Computed values

MS1 run on Cd3PbSe2S2 (space group C2) finished: calculated band gap = 1.8 eV
GGA-PBEsol run on Zr8Co3Cu (space group C222), +0.5% biaxial strain in the (010) plane finished: calculated band gap = 0.0 eV
r²SCAN run on intermetallic Ca2Au3ZnAl4 (space group P-4m2) finished: calculated band gap = 0.0 eV
HSE run on Zn3Cd3SeTe5 (space group P2/m), external pressure of 6 GPa finished: calculated band gap = 0.0 eV
r²SCAN run on magnesium rhodium silicide (Mg2RhSi) (space group P63/mmc) finished: calculated band gap = 0.0 eV
r2SCAN+rVV10 run on C25H20Cl4O8S4Si (space group I-4) finished: calculated band gap = 3.0 eV
N12 run on intermetallic Y2Ir2Cu (space group Immm), at the lattice parameters of Y2Ir2Ag finished: calculated band gap = 0.0 eV
r²SCAN run on intermetallic TiCu3Au2 (space group Pmm2) finished: calculated band gap = 0.0 eV
HSE run on Nb2Co (space group I4/mcm), -3% biaxial strain in the (110) plane finished: calculated band gap = 0.0 eV
r²SCAN run on rubidium gold plutonium oxide (Rb2AuPuO6) (space group I4/mmm) finished: calculated band gap = 0.9 eV
r2SCAN+rVV10 run on rubidium neptunium chloride (RbNp2Cl8) (space group P-1) finished: calculated band gap = 0.0 eV
DD-r2SCANH run on InAlS2 (space group Ima2) finished: calculated band gap = 2.1 eV
HSE run on CrTeAt (space group I41md) finished: calculated band gap = 0.5 eV
HSE06+D3 run on SiH4 (space group I-43m) finished: calculated band gap = 8.3 eV
HSE run on MgCdO2 (space group R-3m) finished: calculated band gap = 2.9 eV
HSE run on CoSCl (space group C2/m), on the lattice of VSCl finished: calculated band gap = 2.7 eV